1. Au2O3 in Fdd2, interstitial Cu: r²SCAN with HSE06 band edges zero phonon line (electron capture at charge +2) 1.90 eV, relaxation energy (electron capture at charge +2) 0.06 eV, emission peak if radiative (electron capture at charge +2) 1.84 eV, emission width at 300 K (electron capture at charge +2) 0.13 eV
2. AsFeNTh in P4/nmm, no. 129, at a temperature of 600 K: r²SCAN lattice thermal conductivity 6.7 W/(m K), isotopically pure lattice thermal conductivity 6.7 W/(m K), lattice thermal conductivity in 100 nm grains 4.8 W/(m K), lattice thermal diffusivity 3.0 mm²/s, isochoric heat capacity 2.20 MJ/(m³ K), heat capacity weighted anharmonic linewidth percent of frequency 2.2